optB88-vdW predicts that Sr4Te3 (space group R-3m) has a unit-cell volume (hexagonal axes) of 853.5 Å³, a number of atoms in the cell of 21 and a volume per atom of 40.64 Å³. DFT-LDA gives wurtzite BeSe (space group P63mc) a unit-cell volume of 65.96 Å³ and a number of atoms in the cell of 4.